Simulation summary

Q: What does r²SCAN give for Nb2Ni9Ag [P4/mmm]?
A: The occupation n_4d per Nb atom is 4.4, the DOS-weighted average of E − EF over occupied Nb 4d states is -3.56 eV, the occupation n_3d per Ni atom is 8.8, the DOS-weighted average of E − EF over occupied Ni 3d states is -2.06 eV, the occupation n_4d per Ag atom is 9.8 and the DOS-weighted average of E − EF over occupied Ag 4d states is -5.14 eV.

Task: estimate the r2SCAN+U result for Li4Cr2Sn3V3O16 [P1].
Answer: occupation n_3d per Cr atom 4.0, centroid of the occupied Cr 3d PDOS (E_VBM = 0) -2.80 eV, occupation n_5s per Sn atom 0.6, centroid of the occupied Sn 5s PDOS (E_VBM = 0) -7.75 eV, occupation n_5p per Sn atom 0.9 and centroid of the occupied Sn 5p PDOS (E_VBM = 0) -5.50 eV

Task: estimate the r2SCAN+rVV10 result for triclinic C22H16F6O2S2 [P-1].
Answer: occupation n_2p per C atom 2.6, centroid of the occupied C 2p PDOS (E_VBM = 0) -5.54 eV, occupation n_1s per H atom 0.7, centroid of the occupied H 1s PDOS (E_VBM = 0) -6.08 eV, occupation n_2p per O atom 4.2 and centroid of the occupied O 2p PDOS (E_VBM = 0) -4.95 eV

Q: What does r2SCAN+rVV10 give for monoclinic (NH4)2CrO4 [C2/m]?
A: The occupation n_2p per O atom is 4.8 and the centroid of the occupied O 2p PDOS (E_VBM = 0) is -1.70 eV.

Task: estimate the r²SCAN result for tetragonal Sc3MgRh2 [P4/mmm].
Answer: occupation n_3d per Sc atom 1.8, DOS-weighted average of E − EF over occupied Sc 3d states -2.26 eV, occupation n_4d per Rh atom 8.4 and DOS-weighted average of E − EF over occupied Rh 4d states -3.04 eV

Q: What does r²SCAN give for monoclinic ZnSc6Se3S2 [C2/m]?
A: The occupation n_3d per Zn atom is 9.9, the DOS-weighted average of E − EF over occupied Zn 3d states is -7.45 eV, the occupation n_3d per Sc atom is 2.0, the DOS-weighted average of E − EF over occupied Sc 3d states is -2.87 eV, the occupation n_4p per Se atom is 4.8 and the DOS-weighted average of E − EF over occupied Se 4p states is -4.89 eV.

Task: estimate the r²SCAN result for monoclinic GdY3O6 [C2].
Answer: occupation n_5d per Gd atom 1.2, centroid of the occupied Gd 5d PDOS (E_VBM = 0) -2.02 eV, occupation n_4f per Gd atom 7.1, centroid of the occupied Gd 4f PDOS (E_VBM = 0) -1.75 eV, occupation n_4d per Y atom 1.2 and centroid of the occupied Y 4d PDOS (E_VBM = 0) -2.01 eV

Task: estimate the r²SCAN result for cubic Ba4CeZr3O12 [Im-3m].
Answer: occupation n_5p per Ba atom 5.9, centroid of the occupied Ba 5p PDOS (E_VBM = 0) -10.86 eV, occupation n_5d per Ce atom 1.6, centroid of the occupied Ce 5d PDOS (E_VBM = 0) -2.63 eV, occupation n_4f per Ce atom 0.9 and centroid of the occupied Ce 4f PDOS (E_VBM = 0) -1.19 eV

Q: What does r²SCAN give for Cs2LaCu3F12 [R-3m]?
A: The occupation n_5p per Cs atom is 6.0, the DOS-weighted average of E − EF over occupied Cs 5p states is -6.78 eV, the occupation n_5d per La atom is 0.9, the DOS-weighted average of E − EF over occupied La 5d states is -4.85 eV, the occupation n_4f per La atom is 0.2 and the DOS-weighted average of E − EF over occupied La 4f states is -3.92 eV.

Task: estimate the r²SCAN result for trigonal Cu2InGaO4 [P-3m1].
Answer: occupation n_3d per Cu atom 9.6, centroid of the occupied Cu 3d PDOS (E_VBM = 0) -1.36 eV, occupation n_5s per In atom 0.5, centroid of the occupied In 5s PDOS (E_VBM = 0) -6.89 eV, occupation n_5p per In atom 0.7 and centroid of the occupied In 5p PDOS (E_VBM = 0) -5.21 eV

Task: estimate the r²SCAN result for orthorhombic Cu2CdGeSe2S2 [Fmm2].
Answer: occupation n_4p per Ge atom 2.2, occupation n_4p per Se atom 4.8, centroid of the occupied Se 4p PDOS (E_VBM = 0) -3.58 eV, occupation n_3p per S atom 4.8 and centroid of the occupied S 3p PDOS (E_VBM = 0) -4.13 eV

Task: estimate the r²SCAN result for monoclinic Y4GaSe2S [P2/m].
Answer: occupation n_4d per Y atom 2.0, occupation n_4s per Ga atom 1.2, DOS-weighted average of E − EF over occupied Ga 4s states -6.20 eV, occupation n_4p per Ga atom 2.5, DOS-weighted average of E − EF over occupied Ga 4p states -1.31 eV and occupation n_4p per Se atom 4.6

Task: estimate the r²SCAN result for FeGaCm3S7 [P63].
Answer: occupation n_3d per Fe atom 6.4, centroid of the occupied Fe 3d PDOS (E_VBM = 0) -3.24 eV, occupation n_4s per Ga atom 0.9, centroid of the occupied Ga 4s PDOS (E_VBM = 0) -8.56 eV, occupation n_4p per Ga atom 1.7 and Cm 6d electron count per atom (filled states) 1.9

Task: estimate the r²SCAN result for monoclinic LaHfTa3O11 [C2].
Answer: occupation n_5d per La atom 1.0, centroid of the occupied La 5d PDOS (E_VBM = 0) -2.92 eV, occupation n_4f per La atom 0.2, centroid of the occupied La 4f PDOS (E_VBM = 0) -1.85 eV, occupation n_5d per Hf atom 1.6 and centroid of the occupied Hf 5d PDOS (E_VBM = 0) -3.27 eV

Task: estimate the r2SCAN+rVV10 result for monoclinic Rb2NaZn2H5C4O14 [P2_1/c].
Answer: occupation n_4p per Rb atom 6.0, centroid of the occupied Rb 4p PDOS (E_VBM = 0) -8.62 eV, occupation n_3d per Zn atom 10, centroid of the occupied Zn 3d PDOS (E_VBM = 0) -4.25 eV, occupation n_1s per H atom 0.4 and centroid of the occupied H 1s PDOS (E_VBM = 0) -7.55 eV

Q: What does r²SCAN give for AgZnGa2 [C2/c]?
A: The occupation n_4p per Ga atom is 2.4 and the DOS-weighted average of E − EF over occupied Ga 4p states is -3.91 eV.

Task: estimate the r2SCAN+U+rVV10 result for monoclinic Co5(TeO3)4Br2 [C2/c].
Answer: occupation n_3d per Co atom 7.2, centroid of the occupied Co 3d PDOS (E_VBM = 0) -2.69 eV, occupation n_5s per Te atom 1.4, centroid of the occupied Te 5s PDOS (E_VBM = 0) -8.75 eV, occupation n_5p per Te atom 1.9 and centroid of the occupied Te 5p PDOS (E_VBM = 0) -4.67 eV

Task: estimate the r²SCAN result for tetragonal Mn2NiRhN [P4/mmm].
Answer: occupation n_3d per Mn atom 5.5, DOS-weighted average of E − EF over occupied Mn 3d states -2.83 eV, occupation n_3d per Ni atom 8.7, DOS-weighted average of E − EF over occupied Ni 3d states -1.90 eV, occupation n_4d per Rh atom 8.6 and DOS-weighted average of E − EF over occupied Rh 4d states -1.98 eV

Task: estimate the r²SCAN result for Ba3SrTc2N6 [P-3m1].
Answer: occupation n_5p per Ba atom 6.0, centroid of the occupied Ba 5p PDOS (E_VBM = 0) -12.81 eV, occupation n_4d per Tc atom 5.0, centroid of the occupied Tc 4d PDOS (E_VBM = 0) -3.61 eV, occupation n_2p per N atom 4.2 and centroid of the occupied N 2p PDOS (E_VBM = 0) -2.57 eV

Task: estimate the r²SCAN result for hexagonal Eu2IrGa3 [P6_3/mmc].
Answer: occupation n_5d per Eu atom 1.8, DOS-weighted average of E − EF over occupied Eu 5d states -2.88 eV, occupation n_4f per Eu atom 6.8, DOS-weighted average of E − EF over occupied Eu 4f states -0.43 eV, occupation n_5d per Ir atom 8.0 and DOS-weighted average of E − EF over occupied Ir 5d states -2.58 eV

Q: What does r2SCAN+rVV10 give for triclinic C18H16BrS8 [P-1]?
A: The occupation n_2p per C atom is 3.1, the occupation n_1s per H atom is 0.7, the DOS-weighted average of E − EF over occupied H 1s states is -6.88 eV, the occupation n_3p per S atom is 3.9, the occupation n_4p per Br atom is 5.7 and the DOS-weighted average of E − EF over occupied Br 4p states is -1.88 eV.

Q: What does r2SCAN+rVV10 give for C12H28O4P2Se4 [P-1]?
A: The occupation n_2p per C atom is 3.0, the centroid of the occupied C 2p PDOS (E_VBM = 0) is -4.83 eV, the occupation n_1s per H atom is 0.7, the centroid of the occupied H 1s PDOS (E_VBM = 0) is -4.81 eV, the occupation n_3p per P atom is 1.7 and the centroid of the occupied P 3p PDOS (E_VBM = 0) is -6.08 eV.

Task: estimate the r2SCAN+rVV10 result for Tl2Hg2PdBr8 [C2/m].
Answer: occupation n_6s per Tl atom 2.0, centroid of the occupied Tl 6s PDOS (E_VBM = 0) -3.63 eV, occupation n_6p per Tl atom 0.8, occupation n_5d per Hg atom 9.9, centroid of the occupied Hg 5d PDOS (E_VBM = 0) -6.38 eV and occupation n_4d per Pd atom 8.9

Task: estimate the r²SCAN result for orthorhombic Y6PtAu5 [Immm].
Answer: occupation n_4d per Y atom 2.1, DOS-weighted average of E − EF over occupied Y 4d states -2.67 eV, occupation n_5d per Pt atom 9.0, DOS-weighted average of E − EF over occupied Pt 5d states -3.37 eV, occupation n_5d per Au atom 9.6 and DOS-weighted average of E − EF over occupied Au 5d states -5.06 eV